First-principles data

According to HSE06 hybrid DFT, the H interstitial next to a S vacancy in 2H-tungsten disulfide [#194] has a total magnetic moment in charge state +1 of 0 μ_B and a total magnetic moment in charge state 0 of 1 μ_B.